Calculated properties

formula & symmetry & case & theory & remark & result \\
\hline
Cd4SeS3 & R3m & Li on Cd's site, site 3a at 0 0 0.75 & HSE06 hybrid DFT & further charges may be stable & charge-state transition level (1+/1−) referenced to the VBM 0.14 eV; charge-state transition level (1+/1−) under the CBM 1.58 eV \\
beta-HgS & F-43m & S on Hg's site & r2SCAN+rVV10 with HSE06 band edges & further charges may be stable & charge-state transition level (2+/1+) referenced to the VBM 0.14 eV; charge-state transition level (2+/1+) under the CBM 0.26 eV; charge-state transition level (1+/0) referenced to the VBM 0.29 eV; charge-state transition level (1+/0) under the CBM 0.10 eV \\
Ga$_4$HgP$_4$Se & R3m & gallium vacancy, at (0, 0, 0.59), Wyckoff 3a & r2SCAN with HSE06 band edges & - & charge-state transition level (2+/0) referenced to the VBM 0.10 eV; charge-state transition level (2+/0) under the CBM 1.53 eV; charge-state transition level (0/1−) referenced to the VBM 0.41 eV; charge-state transition level (0/1−) under the CBM 1.23 eV \\
Al–N–O glass (42.9 at.% Al, 14.3 at.% N and 42.9 at.% O) & - & phosphorus on the aluminum site, site-averaged & HSE06 hybrid DFT & this method failed its lab check in oxides; a learned potential made the glass; often metastable & charge-state transition level (0/1−) referenced to the VBM 4.42 eV; charge-state transition level (0/1−) under the CBM 0.15 eV \\
cubic TiSrO$_3$ & - & oxygen vacancy & r2SCAN with HSE06 band edges & further charges may be stable; The perfect crystal gains by a distortion that a defect or a carrier set off in another calculation, so it is probably unstable at 0 K, and these numbers are for the undistorted form & charge-state transition level (2+/1+) referenced to the VBM 3.33 eV; charge-state transition level (2+/1+) under the CBM 0.00 eV; charge-state transition level (1+/0) referenced to the VBM 3.34 eV; charge-state transition level (1+/0) under the CBM 0.00 eV \\
2H-WS$_2$ & P6$_3$/mmc & silicon on the sulfur site & HSE06 hybrid DFT & - & charge-state transition level (1−/2−) referenced to the VBM 1.35 eV; charge-state transition level (1−/2−) under the CBM 0.24 eV \\
La3Au3Bi4 & I-43d & interstitial Au & r2SCAN+rVV10 with HSE06 band edges & - & charge-state transition level (1+/0) referenced to the VBM 0.77 eV; charge-state transition level (1+/0) under the CBM 0.00 eV \\
GaF3 & R-3c & Zn on Ga's site & r2SCAN with HSE06 band edges & further charges may be stable & charge-state transition level (0/1−) referenced to the VBM 3.69 eV; charge-state transition level (0/1−) under the CBM 4.05 eV \\